r2SCAN+rVV10 run on Cs2InCl5 [Pnma] finished: density = 3.72 g/cm3, energy relative to competing phases = 3 meV/atom, cohesive energy per atom = 3.34 eV/atom
r²SCAN run on RhNb3Se6 [P6_322] finished: density = 7.13 g/cm3, cohesive energy per atom = 4.91 eV/atom, density of states at the Fermi level = 0.45 per eV per atom
r²SCAN run on FeBe5 [F-43m] finished: density = 3.33 g/cm3, density of states at the Fermi level = 0.55 per eV per atom [measured: FeBe5 (phase not stated): density = 3.289 g/cm³ (X-ray density)]
r²SCAN run on PrMg6Pt3 [Amm2] finished: density = 6.85 g/cm3, density of states at the Fermi level = 0.43 per eV per atom